Computed values

Q: What does r2SCAN+rVV10 give for K₃Li₃MgI₈ in R-3m, no. 166?
A: The principal component of the electric field gradient at the potassium site is -1.21 ×10²¹ V/m², the EFG asymmetry parameter η at the K site is 0.19, the unsigned quadrupole coupling constant (QCC) of K is 1.76 MHz, the highest nuclear quadrupole resonance frequency of potassium is 0.886 MHz, the principal component of the electric field gradient at the lithium site is 0.008 ×10²¹ V/m² and the EFG asymmetry parameter η at the Li site is 0.24.

Task: estimate the r2SCAN result for chalcopyrite silver thioaluminate.
Answer: principal component of the electric field gradient at the sulfur site -4.42 ×10²¹ V/m², EFG asymmetry parameter η at the S site 0.87, unsigned quadrupole coupling constant (QCC) of S 7.42 MHz and highest nuclear quadrupole resonance frequency of sulfur 4.15 MHz

Task: estimate the r2SCAN+U+rVV10 result for TlMnInBr₆ in P-31c, no. 163.
Answer: principal component of the electric field gradient at the indium site -0.135 ×10²¹ V/m², EFG asymmetry parameter η at the In site 0.02, unsigned quadrupole coupling constant (QCC) of In 2.52 MHz, highest nuclear quadrupole resonance frequency of indium 0.420 MHz, principal component of the electric field gradient at the bromine site -20.8 ×10²¹ V/m² and EFG asymmetry parameter η at the Br site 0.94

Task: estimate the r2SCAN result for La4IrSb in P21/m.
Answer: principal component of the electric field gradient at the antimony site -7.36 ×10²¹ V/m², unsigned quadrupole coupling constant (QCC) of Sb 96.6 MHz and highest nuclear quadrupole resonance frequency of antimony 28.6 MHz